Calculated properties

Calculations on B20 OsSi with HSE yield an E$_f$ of -0.52 eV per atom. When it is measured, the formation enthalpy is -65.2 kJ/mol (298 K).